DFT results

With r2SCAN, we obtain for InRh4Y3 (P4/mmm, no. 123) a volume of 18.9 A^3/atom.

Calculations on MgZnSi2P4 (I-4) with r2SCAN yield a largest component of the Pockels tensor of 2.79 pm/V, a maximum electro-optic figure of merit n³r of 70.7 pm/V and a largest electro-optic n³r normalised to the permittivity along the field of 6.59 pm/V.

Calculations on RuEuCa2O6 (Pc, no. 7) with r2SCAN yield a me* of 23.00 m_e.

With r2SCAN, we obtain for Ta2MgN4 (P4122, no. 91) a mass density of 8.83 g cm⁻³, an energy above the lowest-energy combination of other phases of 77 meV per atom and a cohesive energy Ec of 6.47 eV per atom.